Ho2Na2B2TeO10 [P21/c] / DFT-r2SCAN / hole effective mass at 3° from the a axis: 6.8 m0 / m*h,b: 32 m0 / hole effective mass at 3° from the normal to the ab plane: 40 m0
ordered Ga1.5Al0.5O3 [R-3] / DFT-r2SCAN / basal-plane hole effective mass: 2.3 m0 / effective hole mass along the crystallographic c axis: 2.3 m0